First-principles data

D022 NbPd3 (I4/mmm) by r2SCAN => formation enthalpy -0.44 eV atom⁻¹
Ni3Mo2O8(SeO3) (P-1), (010) facet, Ni3O8-terminated, with 2 Mo beneath, from the bulk band edges by HSE06 => surface electron affinity (EA) 3.61 eV
lithium magnesium indium selenide LiMg2InSe4 (Pmn2_1), Se vacancy defect (VSe), site 4b at 0.25 0.33 0.12 by DD-RSH-CAM (remark: further charges may be stable) => E(2+/0) - E_VBM 2.03 eV, E_CBM - E(2+/0) 1.88 eV
Hf-Pd-Zn compound Hf3Pd2Zn7 (R-3m) by r2SCAN => average atomic basin volume of hafnium from Bader analysis 16.7 Å^3, average atomic basin volume of palladium from Bader analysis 18.5 Å^3, average atomic basin volume of zinc from Bader analysis 14.7 Å^3